First-principles data

linear response in r2SCAN gives Ru an electron-phonon interaction constant λ of 0.47. As measured, it has an electron–phonon coupling constant of 0.4.
PBE0 gives CdZnSi$_{2}$As$_{4}$ [No. 82] (under biaxial strain of +2% in the (100) plane) a lowest q = 0 optical phonon frequency ν$_{opt}$ (minus sign if imaginary) of 65.92 1/cm.
r²SCAN predicts that Ta4InC2As [P-6m2] has a bulk modulus B of 199 GPa.
r²SCAN predicts that Co$_{3}$H [No. 194] has a calculated density of 8.74 g/cm^3, a cohesive energy of the solid of 4.08 eV atom⁻¹ and a density of states at the Fermi level of 0.56 per eV per atom.
r2SCAN+rVV10 gives a film of gallium oxide (0001) [R$\bar{3}$c] on gallium antimonide (111)A [F$\bar{4}$3m] a work of interfacial separation of 0.83 J/m2, a minimum distance across the interface d$_{min}$ of 2.08 Å and an interface dipole potential step ΔV of -0.38 eV.
r²SCAN gives Ta$_{4}$CoRh$_{5}$ [No. 2] a maximum spin moment within an atomic sphere of 1.20 μB.
r²SCAN gives the (001) surface plane of MoSi2-type Ti$_{2}$Pd (half a layer of Pd termination above Ti) an E$_{surf}$ of 1.96 J/m2.
r2SCAN shifted to the HSE06 gap predicts that Rb3RuF6 [P-1] has a computed E$_{onset}$ − E$_{g}$ of 4.34 eV, a photon energy hν at the 10 per micron onset of direct absorption of 7.36 eV, an optical absorption coefficient for vertical transitions at a wavelength of 589 nm of 0.00 per μm and an ideal solar cell efficiency for a 0.5 μm thick absorber with direct absorption only of 0.3 %.
r²SCAN gives Ca2CoRu3Ge4 [P-4m2] an elastic shear modulus of 54.6 GPa, an E-modulus of 140 GPa, a Poisson's ratio of 0.28, a calculated density of 6.92 g/cm^3, a K of 107 GPa and a universal anisotropy index (5G_V/G$_{R}$ + K$_{V}$/K$_{R}$ − 6) of 0.27.
PBEsol+DMFT at 600 K with a fixed double counting predicts that Fe$_{2}$Al$_{7}$Si$_{2}$ [No. 14] (double counting: fixed, bands: pbesol, kelvin: 600) has a smaller of the magnetic-ion shares of the valence and conduction band edge states in DMFT, taken as 0 when no gap exists or a wide band sets it of 0.00 %.
r2SCAN+U gives tetragonal spinel CuMn$_{2}$O$_{4}$ a d$_{NN}$(Mn–O) of 1.95 Å and a d$_{NN}$(Cu–O) of 1.98 Å.
r²SCAN gives Ba$_{2}$Au$_{5}$Ga$_{5}$ [No. 38] a computed E$_{gap}$ of 0.00 eV.
r2SCAN + spin-orbit coupling gives Mg$_{2}$HgZnSe$_{4}$ [No. 121] an intrinsic S at T = 900 K (DOS scattering model) of -856 μV/K.
r²SCAN predicts that Pd(BF4)F [P4/n] has a computed direct gap E$_{g}$^dir of 1.53 eV.
r2SCAN+rVV10 gives the copper(111)–calcium tungstate (001) (scheelite type) interface a separation between the metal and substrate slabs of 2.26 Å.
MS2 gives Zr$_{6}$CuP$_{2}$ [No. 189] a DOS within ~0.2 eV of E$_{F}$ of 0.930 states/eV per atom.